{"formula": "beta-gallium selenide", "sg": "P63/mmc, #194", "xc": "r2SCAN+D3(BJ)", "cell volume [Å³]": 196.1, "number of formula units Z": 4}
{"formula": "intermetallic WRh", "sg": "Pmma, #51", "xc": "PBEsol", "conventional cell volume (Z = 2) [Å³]": 57.82}
{"formula": "intermetallic Hf3Ta2Al3", "sg": "P63/mcm, #193", "xc": "MACE-MPA-0 (machine-learned potential)", "volume of the conventional unit cell (16 atoms) [Å³]": 298.7}
{"formula": "LaH2F", "sg": "P6/mmm, #191", "xc": "LDA", "cell volume [Å³]": 66.81, "number of formula units Z": 1}
{"formula": "pyrite-type iridium oxide", "xc": "SevenNet-0 (machine-learned potential)", "unit-cell volume [Å³]": 120.1, "number of formula units Z": 4, "volume per atom [Å³]": 10.01}
{"formula": "In3Al2Sb2As3", "sg": "R3m, #160", "xc": "LDA", "volume of the unit cell (hexagonal axes) [Å³]": 835.6, "number of atoms in the cell": 30}
{"formula": "VTa3Si4 (vanadium tantalum silicide)", "sg": "Pmm2, #25", "xc": "PBE", "unit cell volume (Z = 1) [Å³]": 123.3}
{"formula": "intermetallic Au2In6Sn", "sg": "P-3m1, #164", "xc": "SevenNet-0 (machine-learned potential)", "cell volume (Z = 2) [Å³]": 487.2, "volume per atom [Å³]": 27.07}
{"formula": "intermetallic Sc8PtAu2", "sg": "C2/m, #12", "xc": "r2SCAN", "conventional cell volume [Å³]": 471.0, "number of formula units Z": 2, "volume per atom [Å³]": 21.41}
{"formula": "Cu7Ni4Ti2VO14", "sg": "C2/m, #12", "xc": "r2SCAN", "volume of the conventional unit cell (56 atoms) [Å³]": 611.0}
{"formula": "La2NiAs (lanthanum nickel arsenide)", "sg": "Pnma, #62", "xc": "SevenNet-0 (machine-learned potential)", "cell volume [Å³]": 401.8, "number of atoms in the cell": 16}
{"formula": "intermetallic Nb5Pb3", "sg": "Cmmm, #65", "xc": "PET-MAD-S 1.6 (machine-learned potential)", "cell volume [Å³]": 326.6, "number of atoms in the cell": 16, "volume per atom [Å³]": 20.42}